First-principles data

Compound	Space group	Case	Functional	Zero-phonon line for hole capture in charge state 0 [eV]	Franck–Condon relaxation energy on hole trapping by the 0 charge state [eV]	Average phonon energy for hole capture in charge state 0 [meV]	Lower bound on the electron–phonon coupling strength (Huang–Rhys S) for hole capture at defect charge 0	Classical barrier ΔEb for non-radiative hole capture in the 0 charge state [eV]	Photoluminescence peak energy for radiative recombination of a valence-band hole with the defect in charge state 0 [eV]
CsAs2Se3	Pnma	F dopant on a Se site (F_{Se}), Wyckoff 8d, x = 0.12, y = 0.51, z = 0.34	r2SCAN+rVV10 with HSE06 band edges	1.30	0.77	13	60.2	0.09	0.52
high-temperature La2WO6	-	H interstitial (H_{i})	r2SCAN with HSE06 band edges	3.50	0.97	73	13.2	1.66	2.53